{"compound": "zincblende BN", "space_group": "F-43m, #216", "system": "migration of the bromine interstitial, 1- charge state", "method": "r²SCAN", "3D migration barrier [eV]": 4.20}
{"compound": "C54 TiSi2", "space_group": "Fddd, #70", "system": "migration of the silicon interstitial, path: the easiest", "method": "r2SCAN on a learned potential's paths", "migration energy [eV]": 0.06}
{"compound": "anatase TiO2", "system": "vacancy-mediated yttrium diffusion on the titanium sublattice, 5- charge state", "method": "RPA+ on HSE06's orbitals", "remark": "The guest and the vacancy have formal charges of one sign, so they may repel, and be kept together only by the definition; this method missed its lab check", "diffusion barrier along [0 1 0] [eV]": 2.10}
{"compound": "GaAs", "system": "migration of the phosphorus interstitial, 1+ charge state", "method": "HSE06", "3D migration barrier [eV]": 0.72}
{"compound": "MgO", "system": "migration of the boron interstitial, 3+ charge state", "method": "RPA+ on HSE06's orbitals", "remark": "this method missed its lab check", "3D migration barrier [eV]": 2.60}
{"compound": "ZnO", "system": "migration of the nickel interstitial, 2+ charge state, unpaired electrons: 2", "method": "RPA+ on HSE06's orbitals", "remark": "this method missed its lab check", "(0 0 1) in-plane migration barrier [eV]": 1.32}
{"compound": "Si", "system": "migration of the copper interstitial, neutral charge state, unpaired electrons: 1", "method": "r²SCAN", "remark": "At the lowest form or the saddle a carrier is only weakly bound, and spreads over much of the supercell", "3D migration barrier [eV]": 0.18}
{"compound": "tetragonal ZrO2", "system": "migration of the fluorine interstitial, 1- charge state", "method": "r²SCAN", "remark": "With this defect the whole of the smaller supercell can distort from the tetragonal structure, and fall in r2SCAN by 0.4 eV; this method missed its lab check", "3D migration barrier [eV]": 1.34}
{"compound": "rhombohedral BaBiO3", "system": "barium vacancy migration, ion charge: 2, path: the easiest", "method": "HSE06 on a learned potential's paths", "migration energy [eV]": 1.97}
{"compound": "triclinic ordered Hf0.875Zr0.125O2", "space_group": "P1, #1", "system": "oxygen vacancy migration, ion charge: -2, path: the easiest", "method": "HSE06 on a learned potential's paths", "migration energy [eV]": 0.64}
{"compound": "LiBr", "system": "Li migration by the vacancy mechanism, rock-salt, charge -1", "method": "r²SCAN", "migration barrier for a nearest-neighbor hop of 3.87 Å [eV]": 0.37}
{"compound": "rhombohedral Ba4PtO6", "space_group": "R-3c, #167", "system": "barium vacancy migration, ion charge: 2, path: the easiest", "method": "r2SCAN on a learned potential's paths", "migration energy [eV]": 1.32}
{"compound": "GaSb", "space_group": "F-43m", "system": "Sn migration by the interstitial mechanism, zinc-blende, charge +2", "method": "r²SCAN", "3D migration barrier [eV]": 1.44}
{"compound": "antiperovskite Fe3SnC", "space_group": "Pm-3m", "system": "C migration by the interstitial mechanism, path: the easiest", "method": "r2SCAN on a learned potential's paths", "migration energy [eV]": 1.04}
{"compound": "GaN", "system": "migration of the molybdenum interstitial, 3+ charge state, unpaired electrons: 3", "method": "HSE06", "remark": "If the spin changes on the way, to 1 unpaired electrons, the barrier in r2SCAN could be as low as 1.70 eV; If the spin changes on the way, to 1 unpaired electrons, the barrier in HSE06 could be as low as 1.93 eV; this method missed its lab check", "(0 0 1) in-plane migration barrier [eV]": 2.04}
{"compound": "corundum Al2O3", "space_group": "R-3c, #167", "system": "migration of the sulfur interstitial, 2+ charge state", "method": "r²SCAN", "3D migration barrier [eV]": 2.35}
{"compound": "zincblende BAs", "system": "migration of the gold interstitial, 1+ charge state", "method": "RPA+ on HSE06's orbitals", "remark": "this method missed its lab check", "3D migration barrier [eV]": 0.66}
{"compound": "fluorite-type CaF2", "system": "vacancy-mediated oxygen diffusion on the fluorine sublattice, neutral charge state", "method": "CCSD(T) embedded in RPA+", "remark": "this method missed its lab check", "3D migration barrier [eV]": 1.03}
{"compound": "ZnSe", "system": "migration of the manganese interstitial, 2+ charge state, unpaired electrons: 5", "method": "RPA+ on HSE06's orbitals", "remark": "this method missed its lab check", "3D migration barrier [eV]": 0.76}
{"compound": "CdTe", "system": "migration of the zirconium interstitial, 4+ charge state", "method": "RPA+ on HSE06's orbitals", "remark": "this method missed its lab check", "3D migration barrier [eV]": 1.62}
{"compound": "AlN", "system": "migration of the hydrogen interstitial, 1+ charge state", "method": "CCSD(T) embedded in RPA+", "remark": "this method missed its lab check", "(0 0 1) in-plane migration barrier [eV]": 0.90}
{"compound": "3C-SiC", "system": "vacancy-mediated sulfur diffusion on the silicon sublattice, neutral charge state, unpaired electrons: 2", "method": "HSE06", "remark": "this method missed its lab check", "3D migration barrier [eV]": 4.72}
{"compound": "orthorhombic SnTe", "space_group": "Pnma, #62", "system": "migration of the tin interstitial, ion charge: 2, path: the easiest", "method": "HSE06 on a learned potential's paths", "migration energy [eV]": 0.12}
{"compound": "fluorite-type NiSi2", "space_group": "Fm-3m, #225", "system": "vacancy-mediated palladium diffusion on the nickel sublattice", "method": "r²SCAN", "remark": "In r2SCAN the search met a form with two or more host atoms on other elements' sites, 2.0 eV under the path's top", "3D migration barrier [eV]": 3.23, "highest saddle-point energy for solute jumps [eV]": 3.21}